Simulation summary

When VPN₃ (space group Amm2) is calculated with r²SCAN with spin–orbit coupling, the orbital moments (spins along a, V) is -0.009 μB and the orbital moments (spins along c, V) is -0.012 μB.

When Rb2CuClF3 (space group Aea2) is calculated with r²SCAN with spin–orbit coupling, the orbital moments (spins along c, Cu) is 0.035 μB and the orbital moments (spins along b, Cu) is 0.055 μB.

We ran r²SCAN with spin–orbit coupling on VNi3Ga2 (space group P4/mmm) and found that its orbital moments (spins along c, V) is -0.004 μB and its orbital moments (spins along a, V) is -0.003 μB.

We ran r²SCAN with spin–orbit coupling on C15b ZrNi₅ and found that its orbital moments (spins along a, Zr) is -0.003 μB.

We ran r²SCAN with spin–orbit coupling on V₂Co₃Zn (space group P4/mmm) and found that its orbital moments (spins along c, V) is 0.007 μB and its orbital moments (spins along a, V) is 0.005 μB.

When FeRhAu (space group Cmcm) is calculated with r²SCAN with spin–orbit coupling, the orbital moments (spins along a, Au) is 0.029 μB and the orbital moments (spins along c, Au) is 0.031 μB.

We ran r²SCAN with spin–orbit coupling on Ag3MnS4 (space group I-42m) and found that its orbital moments (spins along c, S) is -0.002 μB and its orbital moments (spins along a, S) is -0.002 μB.

We ran r²SCAN with spin–orbit coupling on Ni₂Pd₃Cu (space group P4/mmm) and found that its orbital moments (spins along c, Ni) is 0.086 μB and its orbital moments (spins along a, Ni) is 0.082 μB.

When CuCrS₂ (space group P3m1) is calculated with r²SCAN with spin–orbit coupling, the orbital moments (spins along a, Cr) is -0.022 μB.

We ran r²SCAN with spin–orbit coupling on Sc₂Cr₂C₃ (space group C2/m) and found that its orbital moments (spins along b, Cr) is -0.008 μB.

We ran r²SCAN with spin–orbit coupling on V₆MoCr (space group Cmmm) and found that its orbital moments (spins along a, Mo) is -0.003 μB and its orbital moments (spins along b, Mo) is -0.003 μB.

When ZnCrTeO₆ (space group P3̄1c) is calculated with r²SCAN with spin–orbit coupling, the orbital moments (spins along [210], Cr) is -0.038 μB.